Simulation summary

Q: What does r2SCAN meta-GGA give for pyrochlore cadmium pyrotantalate (Cd2Ta2O7)?
A: The vibrational entropy S_vib at T = 50 K is 33 J/(mol K), the vibrational entropy S_vib at T = 100 K is 91 J/(mol K), the vibrational entropy S_vib at T = 200 K is 194 J/(mol K), the vibrational entropy S_vib at T = 298 K is 274 J/(mol K), the vibrational entropy S_vib at T = 600 K is 442 J/(mol K) and the vibrational entropy S_vib at T = 1000 K is 576 J/(mol K).

Task: estimate the r2SCAN meta-GGA result for V2Pd9Bi in P4/mmm, #123.
Answer: hull distance 12 meV per atom, cohesive energy 4.30 eV/atom, DOS at the Fermi level 0.68 per eV per atom, Sommerfeld constant without mass enhancement 19.1 mJ/(mol K²), density ρ 11.32 g/cm^3 and formation energy E_f calculated with spin–orbit coupling (SOC) -0.236 eV/atom

Q: What does r2SCAN meta-GGA give for SrPd4In6 in P-6m2, #187?
A: The hull distance is 14 meV per atom, the cohesive energy is 3.56 eV/atom, the DOS at the Fermi level is 0.33 per eV per atom, the Sommerfeld constant without mass enhancement is 8.6 mJ/(mol K²) and the density ρ is 8.57 g/cm^3.

Q: What does DFT (PBEsol) give for LiZnSb (lithium zinc antimonide) in F-43m, #216?
A: The lowest optical phonon frequency at Γ (imaginary shown as negative) is 153.6 cm⁻¹, the mean coefficient of linear thermal expansion at room temperature is 16.91 ppm/K, the Grüneisen parameter at room temperature is 1.310, the heat capacity Cp at room temperature is 70.95 J/(mol K) and the 298.15 K entropy is 104.70 J/(mol K).